Calculated properties

ScTi3S6 (P-1) was studied in DFT (r2SCAN), where its DOS at the Fermi level equals 0.19 per eV per atom. Hf3TiRh4 intermetallic (No. 123) was studied in DFT (r2SCAN), where its DOS at the Fermi level equals 0.89 per eV per atom. Within DFT (r2SCAN), La4MgCo intermetallic (No. 216) is found to have a DOS at the Fermi level of 0.93 per eV per atom. Within DFT (r2SCAN), Hf2AuZn6 intermetallic (No. 164) is found to have a DOS at the Fermi level of 0.54 per eV per atom. Within DFT (r2SCAN), TlTe2O6 (Fd-3m) is found to have a DOS at the Fermi level of 0.034 per eV per atom. Within DFT (r2SCAN), the calcium palladium germanide Ca3Pd2Ge4 (No. 12) is found to have a DOS at the Fermi level of 0.42 per eV per atom. Y10Ge3Bi3 (P-62m) was studied in DFT (r2SCAN), where its DOS at the Fermi level equals 0.66 per eV per atom. BaAu2Bi2 (P4/nmm) was studied in r2SCAN+rVV10, where its DOS at the Fermi level equals 0.39 per eV per atom. Within DFT (r2SCAN), CaMg4Zn2 intermetallic (No. 166) is found to have a DOS at the Fermi level of 0.47 per eV per atom. Within DFT (r2SCAN), ScMgAg intermetallic (No. 107) is found to have a DOS at the Fermi level of 0.68 per eV per atom. the hafnium gallium silicide HfGaSi (No. 63) was studied in DFT (r2SCAN), where its DOS at the Fermi level equals 0.36 per eV per atom. Sn3Te3Se (No. 11) was studied in r2SCAN+rVV10, where its DOS at the Fermi level equals 0.38 per eV per atom. GdSn2 intermetallic (No. 63) was studied in DFT (r2SCAN), where its DOS at the Fermi level equals 0.38 per eV per atom. Within DFT (r2SCAN), Au6Zn8Sn (R-3) is found to have a DOS at the Fermi level of 0.24 per eV per atom. Within DFT (r2SCAN), MnFeZn intermetallic (No. 107) is found to have a DOS at the Fermi level of 0.42 per eV per atom. Within DFT (r2SCAN), Li2MgPb intermetallic (No. 225) is found to have a DOS at the Fermi level of 0.22 per eV per atom. Within DFT (r2SCAN), SrPd3Ga5 intermetallic (No. 63) is found to have a DOS at the Fermi level of 0.34 per eV per atom. Within DFT (r2SCAN), La5CoRh intermetallic (No. 11) is found to have a DOS at the Fermi level of 0.87 per eV per atom. Within DFT (r2SCAN), SrZrCu4Al2 intermetallic (No. 187) is found to have a DOS at the Fermi level of 0.37 per eV per atom. Within DFT (r2SCAN), SrMgIn2 intermetallic (No. 62) is found to have a DOS at the Fermi level of 0.31 per eV per atom. Within DFT (r2SCAN), YAu2ZnAl2 intermetallic (No. 164) is found to have a DOS at the Fermi level of 0.43 per eV per atom. Within DFT (r2SCAN), LaScZn2Al2 intermetallic (No. 164) is found to have a DOS at the Fermi level of 0.53 per eV per atom. Within DFT (r2SCAN), SrPdZn11 intermetallic (No. 12) is found to have a DOS at the Fermi level of 0.36 per eV per atom. Nb6VCu (I4/mmm) was studied in DFT (r2SCAN), where its DOS at the Fermi level equals 0.87 per eV per atom. Within r2SCAN+rVV10, La5SnBi4 (I4/m) is found to have a DOS at the Fermi level of 0.49 per eV per atom. Li8HgAl2 intermetallic (No. 166) was studied in DFT (r2SCAN), where its DOS at the Fermi level equals 0.37 per eV per atom. the praseodymium nickel carbide PrNiC2 (No. 38) was studied in DFT (r2SCAN), where its DOS at the Fermi level equals 0.41 per eV per atom. Within DFT (r2SCAN), Cu2NiSe3 (Cc) is found to have a DOS at the Fermi level of 0.63 per eV per atom. Ag2Al13 intermetallic (No. 2) was studied in DFT (r2SCAN), where its DOS at the Fermi level equals 0.35 per eV per atom. Within DFT (r2SCAN), the ruthenium rhodium zinc silicide RuRhZnSi (No. 216) is found to have a DOS at the Fermi level of 0.25 per eV per atom.